First-principles data

## As1 N2 P1 V4 (P6̄m2, No. 187)
r2SCAN results
conventional cell volume (8 atoms): 90.16 Å³

## Rh-Ag-Li compound Rh₄AgLi (Pmmm, No. 47)
PBEsol results
volume of the conventional unit cell: 82.22 Å³
number of formula units Z: 1